{"formula": "Sc11Nb3O24", "sg": "P1", "xc": "DFT-r2SCAN", "pressure coefficient of the band gap dE_g/dP [meV/GPa]": -2.0, "calculated hydrostatic deformation potential of the gap (dE_g/dlnV) [eV]": 0.36, "calculated aV (lowest direct gap) [eV]": 0.45, "K [GPa]": 182}
{"formula": "C3H20N4O10", "sg": "Fmm2, No. 42", "case": "P = 1 GPa", "xc": "vdW-DF3-opt2", "average electron effective mass [mₑ]": 0.66}
{"formula": "interface of BaHf0.5Ti0.5O3 with SrSnO3, pseudomorphic on KNbO3(001)", "xc": "a dielectric-dependent hybrid + spin-orbit coupling", "VBO (BaHf0.5Ti0.5O3 − SrSnO3) [eV]": 0.589, "calculated band gap Eg of BaHf0.5Ti0.5O3 [eV]": 4.250, "calculated band gap Eg of SrSnO3 [eV]": 4.494}
{"formula": "Ni4AgAl5", "sg": "P4/mmm, No. 123", "xc": "DFT-PBEsol", "remark": "doubtful", "DOS near EF (about ±0.2 eV) [states/eV per atom]": 0.371}